Calculated properties

Compound; Symmetry; Theory; avg. mh* [m_0]
GaBO2Te; C2; r2SCAN, averaged at 300 K; 0.40